Calculated properties

r2SCAN with HSE06 band edges predicts that Cu_Be in stannite BeCu₂S₄Sn has an acceptor ionization energy (0/−) of 0.76 eV and a transition level ε(0/−) measured down from the CBM of 0.39 eV.

SevenNet-0 (machine-learned potential) predicts that C₂STa₄Zn (#187) has a lowest zone-center optical phonon frequency (negative if imaginary) of 33.06 cm^-1.

DFT-r2SCAN gives BaIn₂Sr (#25) an unscreened Drude plasma energy of 3.68 eV, a minimum unscreened plasma energy over polarizations of 2.46 eV, an energy of the lowest plasmon mode of 9.87 eV, an opaque-surface solar absorptance α_sol of 42 %, a visible light transmission (VLT) through a 10 nm film of 24 % and a width of the photon-energy range with hyperbolic dispersion of 0.00 eV.

DFT-r2SCAN predicts that CLaN₂O₂Y (#156) has a bulk modulus B of 115 GPa.

r2SCAN with spin–orbit coupling predicts that n-type conduction in Ga₃Ge₂NbO₁₄Sr₃ (#150) has a thermoelectric power at room temperature and a carrier density of 1e+18 cm⁻³ of -502 μV K⁻¹, a thermoelectric power at room temperature and a carrier density of 1e+19 cm⁻³ of -308 μV K⁻¹, a thermoelectric power at room temperature and a carrier density of 1e+20 cm⁻³ of -145 μV K⁻¹ and a thermoelectric power at room temperature and a carrier density of 1e+21 cm⁻³ of -53 μV K⁻¹.

r2SCAN with HSE06 band edges gives Beᵢ in Be₂K₂Na₄O₅ (#136) (remark: further charges may be stable) a zero-phonon line (ZPL) for hole capture at q = +1 of 2.92 eV, a structural relaxation energy after a defect of charge +1 captures a hole of 1.54 eV, an average phonon energy for hole capture in charge state +1 of 73 meV, a classical energy barrier for hole capture by multiphonon emission at charge +1 of 0.31 eV, a free-to-bound emission peak (radiative hole capture, initial q = +1) of 1.38 eV and a FWHM at room temperature of the luminescence from hole capture by a centre of charge +1 of 0.84 eV.

DFT-r2SCAN predicts that Ga₃Mg₃Ni₂ (#63) has an imaginary part of the interband dielectric function at 0.5 eV of 83, an imaginary part of the interband dielectric function at 0.75 eV of 64, an imaginary part of the interband dielectric function at 1 eV of 39, an imaginary part of the interband dielectric function at 1.25 eV of 28, an imaginary part of the interband dielectric function at 1.5 eV of 22 and an imaginary part of the interband dielectric function at 2 eV of 14.

DFT-PBEsol predicts that AlSbF6 (C2/m) has an average distance from the Al site to its 6 nearest neighbors of 1.818 Å.

DFT-r2SCAN predicts that FeHf₆Sb₂ (#189) has an antimony 5p occupation number per atom of 3.6 and an antimony 5p band centre (filled states only, Fermi level at zero) of -3.94 eV.

DFT-r2SCAN gives AlCaIrZn (#38) an iridium 5d occupation number per atom of 8.6, an iridium 5d band centre (filled states only, Fermi level at zero) of -2.62 eV, a zinc 3d occupation number per atom of 10, a zinc 3d band centre (filled states only, Fermi level at zero) of -7.23 eV, an aluminum 3p occupation number per atom of 2.5 and an aluminum 3p band centre (filled states only, Fermi level at zero) of -3.13 eV.

DFT-r2SCAN predicts that AgP₁₄Sn (#62) has an electronic density of states N(E_F) with SO coupling of 0.25 per eV per atom.

r2SCAN+U gives marokite (CaMn₂O₄) (temperature: 600 K) an a-axis lattice thermal conductivity of 2.6 W m-1 K-1, a lattice thermal conductivity along [010] of 2.9 W m-1 K-1 and a lattice thermal conductivity along the c axis of 4.1 W m-1 K-1.